First-principles data

ordered AlSb0.5As0.5 [P-4m2] by r2SCAN+rVV10 -> volume of the unit cell 103.3 Å³, number of atoms in the cell 4
BaSrNBr [R3m] by LAK -> volume of the unit cell (hexagonal axes, Z = 3) 326.7 Å³
LuPaZrO6 [C2/c] by HSE06 -> volume of the unit cell 436.3 Å³, number of atoms in the cell 36
SrCaNCl [R3m] by r2SCAN -> volume of the unit cell (hexagonal axes, 12 atoms) 250.9 Å³, volume per atom 20.91 Å³
Ca2VN3 [C2/c] by r2SCAN -> volume of the unit cell (Z = 8) 670.6 Å³
LaPdZn2Si [Imm2] by LDA -> volume of the unit cell (Z = 2) 178.6 Å³
Al4HfC4 [P-3m1] by SevenNet-0 (machine-learned potential) -> volume of the unit cell (Z = 2) 212.9 Å³, volume per atom 11.83 Å³
W2RuSe4 [P-1] by PBEsol -> volume of the unit cell 290.9 Å³, number of atoms in the cell 14, volume per atom 20.78 Å³
TaWSi4 [P4/mmm] by r2SCAN -> volume of the unit cell (6 atoms) 83.52 Å³
ordered Cd0.25Zn0.75Se0.125S0.625Te0.25 [Cmm2] by PBE -> volume of the unit cell (32 atoms) 775.3 Å³, volume per atom 24.23 Å³
Au2Al [Pnma] by r2SCAN -> volume of the unit cell (12 atoms) 197.6 Å³
rock-salt strontium telluride [Fm-3m] by r2SCAN -> volume of the unit cell (8 atoms) 301.6 Å³
TiTa5Pt2 [P-4m2] by EAM (force field) -> volume of the unit cell (8 atoms) 144.0 Å³
Os3As2 [P-3m1] by MS-B86bl -> volume of the unit cell (Z = 1) 76.50 Å³
AlBNP [P3m1] by LDA -> volume of the unit cell (4 atoms) 45.02 Å³
CoBi2O6 [P-31m] by PBEsol -> volume of the unit cell (Z = 1) 110.5 Å³